Computed values

crystal & symmetry & method & G [GPa] & Young modulus [GPa] & Poisson ratio & density [g/cm3] & B [GPa] & elastic anisotropy (universal index) \\
\hline
CuGeLa2 & No. 11 & r²SCAN & 23.9 & 62.5 & 0.31 & 6.52 & 53.2 & 0.45 \\